compound & symmetry & functional & result \\
\hline
C4H2N4S4 & C2/c & r²SCAN+rVV10 & cell volume (56 atoms) 789.6 Å³ \\
Pb$_{3}$SnO$_{8}$ & #6 & PBEsol & unit cell volume 155.5 Å³; number of atoms in the cell 12; volume per atom 12.95 Å³ \\
TiYNO$_{2}$ & #24 & r²SCAN+D3(BJ) & cell volume (20 atoms) 227.3 Å³; volume per atom 11.36 Å³ \\
Al$_{9}$Ni$_{2}$Y$_{3}$ & #71 & r2SCAN & unit cell volume 503.4 Å³; number of atoms in the cell 28 \\
Ti$_{2}$La$_{2}$GeO$_{9}$ & #12 & PBEsol & cell volume V 707.2 Å³; number of formula units Z 4; volume per atom 12.63 Å³ \\
NaLaTi2O6 & I-42m & SevenNet-l3i5+D3(BJ) (machine-learned potential) & cell volume 230.7 Å³; number of formula units Z 2 \\
Nb$_{2}$HfCaO$_{8}$ & #119 & AM05 & volume of the unit cell (Z = 2) 328.7 Å³ \\
SiGe$_{3}$C$_{4}$ & #215 & PBE & volume of the unit cell 94.04 Å³; number of formula units Z 1; volume per atom 11.76 Å³ \\